[DFT-PBEsol] GaAs on Si at +1% strain, cation first: barrier strain magnitude = 3.03 %
[DFT-PBEsol] Al₃GaSb₄/Ga₃InAs₂Sb₂ (cation first, ε = +0% in Ga₃InAs₂Sb₂): barrier strain magnitude = 2.54 %